First-principles data

We ran r2SCAN+rVV10 on Ba6PtAs2N (P2_1/c, no. 14) and found that its magnetization is 0.034 T and its DOS spin polarization at EF is 70 %.
We ran r2SCAN+U on CaUSi2O7 (C2, no. 5) and found that its magnetization is 0.16 T.
When Pu3V2N6 (I4/mmm, no. 139) is calculated with r2SCAN, the magnetization is 0.51 T and the DOS spin polarization at EF is 51 %.
We ran r2SCAN on ZnMn4S8 (F-43m, no. 216) and found that its magnetization is 0.67 T and its DOS spin polarization at EF is 100 %.
When Zr2TaFe8Al (R3m, no. 160) is calculated with r2SCAN, the magnetization is 1.07 T and the DOS spin polarization at EF is -3 %.
We ran r2SCAN+rVV10 on FrEuBr3 (Cmcm, no. 63) and found that its magnetization is 0.43 T.
We ran r2SCAN on V3Zn4 (P2_1/m, no. 11) and found that its magnetization is 0.009 T and its DOS spin polarization at EF is 8 %.
When Cr2PaNpO8 (C2, no. 5) is calculated with r2SCAN+U, the magnetization is 0.16 T.
When TiCo3Ir2Al2 (P-4m2) is calculated with r2SCAN, the magnetization is 0.53 T and the DOS spin polarization at EF is 22 %.
When CrMnFeSb (F-43m, no. 216) is calculated with r2SCAN, the magnetization is 0.40 T and the DOS spin polarization at EF is 96 %.
We ran r2SCAN on KRuIO6 (P312, no. 149) and found that its magnetization is 0.17 T.
When Cr9(PO4)8 (P-1, no. 2) is calculated with r2SCAN+U, the magnetization is 0.43 T and the DOS spin polarization at EF is 100 %.
We ran r2SCAN on K2NaSnF8 (P2/m, no. 10) and found that its magnetization is 0.057 T.
We ran r2SCAN+U on Ni3FeSn2(PO4)6 (R3, no. 146) and found that its magnetization is 0.054 T and its DOS spin polarization at EF is 97 %.
When Fe3TeO8 (P2, no. 3) is calculated with r2SCAN+U, the magnetization is 0.37 T.
We ran r2SCAN+rVV10 on Rb4N2Br3 (C2/c, no. 15) and found that its magnetization is 0.037 T.
When Sc5SnGe2 (I4/mcm, no. 140) is calculated with r2SCAN, the magnetization is 0.064 T and the DOS spin polarization at EF is 65 %.
We ran r2SCAN on Mn5S8 (C2/m, no. 12) and found that its magnetization is 0.44 T and its DOS spin polarization at EF is 100 %.
When Ca2LaMn4AmO12 (Pm, no. 6) is calculated with r2SCAN+U, the magnetization is 1.04 T and the DOS spin polarization at EF is 100 %.
When La9In2Ga (P4/mmm, no. 123) is calculated with r2SCAN, the magnetization is 0.063 T and the DOS spin polarization at EF is 13 %.
When K2AgU3S8 (Cm, no. 8) is calculated with r2SCAN+rVV10, the magnetization is 0.14 T.
When AlMo4S8 (R3m) is calculated with r2SCAN, the magnetization is 0.050 T.
We ran r2SCAN on Ti2Co3Ge (P6_3/mmc, no. 194) and found that its magnetization is 0.085 T and its DOS spin polarization at EF is -26 %.
We ran r2SCAN on Mg2CoRhSb2 (Ibam, no. 72) and found that its magnetization is 0.12 T and its DOS spin polarization at EF is 32 %.